Q: What does PBEsol give for orthorhombic NbTaO5 [Pmn21]?
A: The unit cell volume is 193.7 Å³ and the number of formula units Z is 2.

Task: estimate the PBEsol result for trigonal SnC [P3m1].
Answer: conventional cell volume 318.4 Å³ and number of atoms in the cell 20

Task: estimate the PBEsol result for Fe2Ni12InGa [I4/mmm].
Answer: cell volume 356.9 Å³ and number of formula units Z 2

Task: estimate the r2SCAN result for rhombohedral Gd5Ba2Sb3Te4 [R-3m].
Answer: unit cell volume (hexagonal axes, Z = 3) 1412 Å³ and volume per atom 33.63 Å³

Q: What does r2SCAN+U+rVV10 give for tetragonal MoK2Br6 [I4/m]?
A: The unit cell volume (Z = 2) is 548.5 Å³.

Q: What does r2SCAN give for monoclinic Zr3CoS6 [Pc]?
A: The conventional cell volume (Z = 2) is 412.2 Å³ and the volume per atom is 20.61 Å³.

Q: What does PBEsol give for tetragonal Ag2BaGe2 [I4/mmm]?
A: The volume of the unit cell is 221.1 Å³, the number of formula units Z is 2 and the volume per atom is 22.11 Å³.

Q: What does PBEsol give for trigonal Sn2CdMgO4 [P3m1]?
A: The conventional cell volume is 129.7 Å³ and the number of formula units Z is 1.

Task: estimate the r2SCAN result for BaBi4Ti4O15 [Cm].
Answer: volume of the unit cell 1270 Å³ and number of formula units Z 4

Q: What does r2SCAN give for orthorhombic AgW [Pmma]?
A: The cell volume V is 65.53 Å³ and the number of formula units Z is 2.

Task: estimate the r2SCAN+rVV10 result for monoclinic In10MgSe10S6 [P2/m].
Answer: unit-cell volume (Z = 1) 673.6 Å³

Q: What does LDA give for trigonal Sn3SeTe2 [P-3m1]?
A: The cell volume (6 atoms) is 170.4 Å³.

Task: estimate the SOGGA11 result for tetragonal Ir2Mo3 [P4/mmm].
Answer: volume of the conventional unit cell (Z = 2) 150.6 Å³

Task: estimate the r2SCAN+U+rVV10 result for triclinic Mo2KBr11 [P-1].
Answer: unit cell volume 824.3 Å³ and number of formula units Z 2

Q: What does r2SCAN give for orthorhombic SnAu3Ba4 [Pmm2]?
A: The volume of the unit cell is 282.6 Å³, the number of atoms in the cell is 8 and the volume per atom is 35.33 Å³.

Task: estimate the PBEsol result for hcp Zr.
Answer: volume of the conventional unit cell (2 atoms) 44.92 Å³ and volume per atom 22.46 Å³

Task: estimate the rev-vdW-DF2 result for Sb2S2Se [R-3m].
Answer: unit cell volume (hexagonal axes) 384.3 Å³, number of atoms in the cell 15 and volume per atom 25.62 Å³

Q: What does PBEsol give for orthorhombic GaFeCr2 [Immm]?
A: The conventional cell volume (8 atoms) is 90.38 Å³.

Q: What does PBE give for orthorhombic CoRhRuTa [Pmmm]?
A: The cell volume is 55.64 Å³ and the number of formula units Z is 1.

Q: What does r2SCAN give for orthorhombic IrRu5V2 [Amm2]?
A: The cell volume is 216.2 Å³ and the number of formula units Z is 2.

Task: estimate the LDA result for rock-salt RbI [Fm-3m].
Answer: cell volume (Z = 4) 358.1 Å³

Task: estimate the PBEsol result for orthorhombic ordered CdSe0.25S0.75 [Cmmm].
Answer: volume of the unit cell 326.4 Å³ and number of atoms in the cell 16

Q: What does GFN1-xTB (tight binding) give for trigonal Ga6PAs4Sb [P3m1]?
A: The unit cell volume (Z = 1) is 294.4 Å³.

Task: estimate the r2SCAN+rVV10 result for rhombohedral Sn3As2Te2S4 [R-3m].
Answer: cell volume (hexagonal axes, 33 atoms) 817.1 Å³